Simulation summary

With r2SCAN, we obtain for Sr2CuZn2P3 (P63/mmc) a density of states effective mass for electrons of 1.2 mₑ, a N_c at 300 K of 3.3e+19 per cm³, an energy offset of the second conduction band from the first of 0.07 eV, a m_h of 0.38 mₑ, a hole DOS effective mass of 0.86 mₑ and a N_V (300 K) of 2e+19 per cm³.

With r2SCAN+U, we obtain for KCuNiF₆ (No. 46) a density of states effective mass for electrons of 4.7 mₑ, a N_c at 300 K of 2.6e+20 per cm³, a separation between the lowest conduction band and the next one of the same spin of 0.00 eV, a m_h of 4.2 mₑ, a hole DOS effective mass of 7.3 mₑ and a N_V (300 K) of 5e+20 per cm³.

Calculations on BaScBSe₄ (No. 11) with r2SCAN yield a density of states effective mass for electrons of 1.9 mₑ, a N_c at 300 K of 6.4e+19 per cm³, an energy offset of the second conduction band from the first of 0.28 eV, a m_h of 0.70 mₑ, a hole DOS effective mass of 1.2 mₑ and a N_V (300 K) of 3.3e+19 per cm³.

Calculations on Sr3SnS4 (Pmm2) with r2SCAN+rVV10 yield a density of states effective mass for electrons of 0.72 mₑ, a N_c at 300 K of 1.5e+19 per cm³, an energy offset of the second conduction band from the first of 1.40 eV, a m_h of 0.31 mₑ, a hole DOS effective mass of 0.51 mₑ and a N_V (300 K) of 9.2e+18 per cm³.

With r2SCAN, we obtain for Bi2MgTiO6 (P4mm) a density of states effective mass for electrons of 0.36 mₑ, a N_c at 300 K of 5.4e+18 per cm³, an energy offset of the second conduction band from the first of 0.96 eV, a m_h of 0.75 mₑ, a hole DOS effective mass of 1.8 mₑ and a N_V (300 K) of 6e+19 per cm³.

With r2SCAN, we obtain for NaCaTaO₄ (No. 63) a density of states effective mass for electrons of 0.54 mₑ, a N_c at 300 K of 1e+19 per cm³, an energy offset of the second conduction band from the first of 1.23 eV, a m_h of 2.4 mₑ, a hole DOS effective mass of 3.9 mₑ and a N_V (300 K) of 1.9e+20 per cm³.

Calculations on layered alpha-lithium aluminate with r2SCAN yield a density of states effective mass for electrons of 0.54 mₑ, a N_c at 300 K of 9.9e+18 per cm³, an energy offset of the second conduction band from the first of 1.87 eV, a m_h of 1.9 mₑ, a hole DOS effective mass of 7.7 mₑ and a N_V (300 K) of 5.3e+20 per cm³.

Calculations on Cs₃Na₂PuBr₉ (No. 164) with r2SCAN+rVV10 yield a density of states effective mass for electrons of 9.6 mₑ, a N_c at 300 K of 7.5e+20 per cm³, a separation between the lowest conduction band and the next one of the same spin of 0.20 eV, a m_h of 2.9 mₑ, a hole DOS effective mass of 8.1 mₑ and a N_V (300 K) of 5.8e+20 per cm³.

With r2SCAN, we obtain for PdSe₂ (palladium diselenide) (No. 15) a density of states effective mass for electrons of 1.2 mₑ, a N_c at 300 K of 3.1e+19 per cm³, an energy offset of the second conduction band from the first of 0.59 eV, a m_h of 0.62 mₑ, a hole DOS effective mass of 1.5 mₑ and a N_V (300 K) of 4.6e+19 per cm³.

Calculations on C₈H₁₅N₃S (No. 2) with r2SCAN+rVV10 yield a density of states effective mass for electrons of 3.0 mₑ, a N_c at 300 K of 1.3e+20 per cm³, an energy offset of the second conduction band from the first of 0.31 eV, a m_h of 2.6 mₑ, a hole DOS effective mass of 4.4 mₑ and a N_V (300 K) of 2.3e+20 per cm³.

Calculations on C₁₃H₁₂CrO₅ (No. 2) with r2SCAN+rVV10 yield a density of states effective mass for electrons of 9.2 mₑ, a N_c at 300 K of 7e+20 per cm³, an energy offset of the second conduction band from the first of 0.00 eV, a hole DOS effective mass of 31 mₑ, a N_V (300 K) of 4.3e+21 per cm³ and an energy separation between the two highest valence bands of 0.00 eV.

Calculations on SrCu2SiS4 (I222) with r2SCAN yield a density of states effective mass for electrons of 0.47 mₑ, a N_c at 300 K of 8e+18 per cm³, an energy offset of the second conduction band from the first of 1.03 eV, a m_h of 0.52 mₑ, a hole DOS effective mass of 0.51 mₑ and a N_V (300 K) of 9.2e+18 per cm³.

Calculations on C₈H₁₂N₁₂ (No. 14) with r2SCAN+rVV10 yield a density of states effective mass for electrons of 8.0 mₑ, a N_c at 300 K of 5.7e+20 per cm³, an energy offset of the second conduction band from the first of 0.00 eV, a hole DOS effective mass of 23 mₑ, a N_V (300 K) of 2.8e+21 per cm³ and an energy separation between the two highest valence bands of 0.00 eV.

Calculations on KPuH₂Br₈ (No. 2) with r2SCAN+rVV10 yield a density of states effective mass for electrons of 22 mₑ, a N_c at 300 K of 2.6e+21 per cm³, a separation between the lowest conduction band and the next one of the same spin of 0.12 eV, a m_h of 4.6 mₑ, a hole DOS effective mass of 7.4 mₑ and a N_V (300 K) of 5e+20 per cm³.

With r2SCAN, we obtain for In₇IrVO₈ (No. 216) a density of states effective mass for electrons of 0.29 mₑ, a N_c at 300 K of 3.8e+18 per cm³, a separation between the lowest conduction band and the next one of the same spin of 0.36 eV, a m_h of 24 mₑ, a hole DOS effective mass of 10 mₑ and a N_V (300 K) of 8.4e+20 per cm³.

With r2SCAN, we obtain for K2NaNpO5 (Immm) a density of states effective mass for electrons of 36 mₑ, a N_c at 300 K of 5.5e+21 per cm³, an energy offset of the second conduction band from the first of 0.62 eV, a m_h of 3.6 mₑ, a hole DOS effective mass of 6.1 mₑ and a N_V (300 K) of 3.8e+20 per cm³.

Calculations on KSrGeCl5 (C2/c) with r2SCAN+rVV10 yield a density of states effective mass for electrons of 3.1 mₑ, a N_c at 300 K of 1.4e+20 per cm³, an energy offset of the second conduction band from the first of 0.03 eV, a m_h of 2.7 mₑ, a hole DOS effective mass of 9.8 mₑ and a N_V (300 K) of 7.7e+20 per cm³.

Calculations on KTl₂AsBr₆ (No. 148) with r2SCAN+rVV10 yield a density of states effective mass for electrons of 2.4 mₑ, a N_c at 300 K of 9.4e+19 per cm³, an energy offset of the second conduction band from the first of 0.14 eV, a m_h of 3.9 mₑ, a hole DOS effective mass of 6.7 mₑ and a N_V (300 K) of 4.3e+20 per cm³.

Calculations on Mg30SnVO32 (P4/mmm) with r2SCAN+U yield a density of states effective mass for electrons of 0.42 mₑ, a N_c at 300 K of 6.9e+18 per cm³, a separation between the lowest conduction band and the next one of the same spin of 1.01 eV, an energy of the opposite-spin conduction band minimum above the CBM of 0.05 eV, a m_h of 4.1 mₑ and a hole DOS effective mass of 3.2 mₑ.

With r2SCAN, we obtain for LaCu2PuO2Te2 (P4mm) a density of states effective mass for electrons of 18 mₑ, a N_c at 300 K of 2e+21 per cm³, a separation between the lowest conduction band and the next one of the same spin of 0.07 eV, a m_h of 0.94 mₑ, a hole DOS effective mass of 2.6 mₑ and a N_V (300 K) of 1.1e+20 per cm³.

Calculations on Bi₃ScO₆ (No. 14) with r2SCAN yield a density of states effective mass for electrons of 0.57 mₑ, a N_c at 300 K of 1.1e+19 per cm³, an energy offset of the second conduction band from the first of 0.22 eV, a m_h of 1.3 mₑ, a hole DOS effective mass of 2.2 mₑ and a N_V (300 K) of 8.1e+19 per cm³.

Calculations on Ac₂PaPuN₆ (No. 14) with r2SCAN yield a density of states effective mass for electrons of 4.2 mₑ, a N_c at 300 K of 2.2e+20 per cm³, a separation between the lowest conduction band and the next one of the same spin of 0.00 eV, a m_h of 1.3 mₑ, a hole DOS effective mass of 1.4 mₑ and a N_V (300 K) of 4.2e+19 per cm³.

Calculations on CH₆BeBr₃P (No. 7) with r2SCAN+rVV10 yield a density of states effective mass for electrons of 0.76 mₑ, a N_c at 300 K of 1.7e+19 per cm³, an energy offset of the second conduction band from the first of 0.01 eV, a m_h of 17 mₑ, a hole DOS effective mass of 11 mₑ and a N_V (300 K) of 9.7e+20 per cm³.

Calculations on RbAgGeF₆ (No. 149) with r2SCAN yield a density of states effective mass for electrons of 0.65 mₑ, a N_c at 300 K of 1.3e+19 per cm³, an energy offset of the second conduction band from the first of 3.67 eV, a m_h of 48 mₑ, a hole DOS effective mass of 37 mₑ and a N_V (300 K) of 5.6e+21 per cm³.